Task: estimate the HSE06 result for the SrTi2O5(100) surface (space group Cmcm, no. 63) (SrTi2O5 termination above SrTi2O5, from the bulk band edges).
Answer: CBM depth below vacuum 2.49 eV

Task: estimate the HSE06 result for the (101) surface plane of vysotskite (PdS) (Pd termination above 2 S, from the bulk band edges).
Answer: CBM depth below vacuum 5.28 eV

Q: What does LDA give for the CdHg2Te3(100) surface (space group I-4m2, no. 119) (film 9.2 angstroms in thickness)?
A: The CBM depth below vacuum is 4.51 eV.

Q: What does r²SCAN+rVV10 give for the Cu2AlBS4(100) surface (space group I-4, no. 82) (film 10.1 angstroms in thickness)?
A: The CBM depth below vacuum is 4.75 eV.